Simulation summary

formula; symmetry; functional; volume of the conventional unit cell (hexagonal axes) [Å³]; number of formula units Z
LuAsO₃; R3m, No. 160; r²SCAN; 246.9; 3